Simulation summary

- Sc₁₅In₁₆VS₄₈ (P1): HSE06+D3 unit cell volume (80 atoms) 1775 Å³
- Cr₈GaGe₃C₄ (P6₃/mmc): r²SCAN unit cell volume (32 atoms) 374.4 Å³
- Si₄CSn₂Ge (Cm): HISS unit cell volume (16 atoms) 327.1 Å³, volume per atom 20.45 Å³
- LaCoP (I4₁md): optB88-vdW unit cell volume 228.3 Å³, number of atoms in the cell 12
- LaAuAgGe₂ (I4̄m2): r2SCAN+D3(BJ)-ATM unit cell volume (Z = 2) 206.1 Å³
- SrGeSe₂ (P2₁/c): r2SCAN+rVV10 unit cell volume (16 atoms) 438.9 Å³
- Heusler LuAu₂In: CHGNet 0.3.0 (machine-learned potential) unit cell volume 331.5 Å³, number of formula units Z 4
- YGaCCl₂ (R3m): rev-vdW-DF2 unit cell volume (hexagonal axes) 295.7 Å³, number of atoms in the cell 15